[r2SCAN+rVV10] Br₆HgPbTl₂ (R3, No. 146): average Bader volume of Tl = 35.4 Å3, average Bader volume of Pb = 24.7 Å3, average Bader volume of Hg = 21.1 Å3, average Bader volume of Br = 38.4 Å3
[r2SCAN] Ca₂GaNRu (P4/mmm, No. 123): EFG tensor eigenvalue Vzz for N = -4.46 ×10²¹ V/m², EFG asymmetry parameter η at the N site = 0.00, magnitude of CQ(N) = 2.20 MHz, N NQR frequency ν_NQR (highest line) = 1.65 MHz
[r2SCAN with HSE06 band edges] O₆SnTi₂ (P3̄1m, No. 162), Ti-on-Sn antisite defect, at the defect's most favorable μ limit (remark: further charges may be stable): midgap formation energy = 0.55 eV
[HSE06 with spin–orbit coupling] Ti3Ni4Bi2Sb2 (I-42m), electrons: highest power factor normalised by the relaxation time at room temperature = 11 ×10¹⁰ W/(m K² s), highest power factor normalised by the relaxation time at 600 K = 33 ×10¹⁰ W/(m K² s), highest power factor normalised by the relaxation time at 900 K = 58 ×10¹⁰ W/(m K² s)
[r2SCAN] Fe₃Ni₄V (I4/mmm, No. 139): hyperbolic bandwidth = 0.00 eV, average imaginary part of the interband relative permittivity (800–2500 nm) = 36
[r2SCAN+rVV10] AuO₂Rb₅Se (P4/mmm, No. 123): formation energy = -1.18 eV atom⁻¹
[r2SCAN+D3(BJ)] MoS₅SeW₂ (Cm, No. 8) (remark: without LO-TO splitting): maximum zone-center phonon frequency (no LO-TO splitting) = 444 1/cm
[PBEsol] B₂Co₉Ge₄ (I4̄2m, No. 121), under uniaxial strain of +4.5% in the [001] direction, other dimensions fixed: near-Fermi-level density of states (DOS, window half-width ≈ 0.4 eV) = 0.894 states/eV per atom, spin polarization near the Fermi level = -25.69 %, highest spin moment of any atom = 0.637 μB, strain energy per atom = 17.82 meV per atom, σ_uniaxial (tensile > 0) = 12.19 GPa
[r2SCAN] Ta4GaC2P (P-6m2): shear elastic modulus = 133 GPa, Young's modulus (Y) = 333 GPa, Poisson coefficient = 0.25, D_calc = 12.7 g/cm³, inverse volume compressibility = 222 GPa, AU = 0.53
[r2SCAN+rVV10] Ag₂S₃ (Fdd2, No. 43): average Bader volume of Ag = 21.1 Å3, average Bader volume of S = 23.1 Å3
[PBEsol] Fe3Pt2Co5 (P4/mmm): formation energy = -0.02 eV atom⁻¹
[r2SCAN] CaRhGa4 (Pmma): resistivity × MFP, worst axis = 34.8 ×10⁻¹⁶ Ω m²
[r2SCAN] Ag₅Hf (P4/mmm, No. 123), -1% biaxial strain parallel to (001): lowest zone-center optical phonon frequency (negative if imaginary) = 52.37 1/cm
[r2SCAN+rVV10] amorphous Hf-Al-O-N (cation ratio Hf:Al = 59:41, N/(N+O) = 0.49) (remark: a learned potential made the glass): phonon heat capacity Cv(100 K) in the harmonic approximation = 0.120 J/g·K, phonon heat capacity Cv(150 K) in the harmonic approximation = 0.184 J/g·K, phonon heat capacity Cv(200 K) in the harmonic approximation = 0.238 J/g·K, phonon heat capacity Cv(250 K) in the harmonic approximation = 0.281 J/g·K, phonon heat capacity Cv(300 K) in the harmonic approximation = 0.314 J/g·K, phonon heat capacity Cv(400 K) in the harmonic approximation = 0.358 J/g·K
[r2SCAN+rVV10 with HSE06 band edges] alpha-GeTe (R3m), Li on Ge's site: acceptor level (-/0) above Ev = 0.00 eV, acceptor level (-/0) below Ec = 0.72 eV
[r2SCAN+U] HMnNiO₃ (Cmc2₁, No. 36), at a temperature of 300 K: 50% quantile of the κL-weighted phonon frequency distribution for a 100 nm grain size = 136 1/cm, 90% quantile of the κL-weighted phonon frequency distribution for a 100 nm grain size = 287 1/cm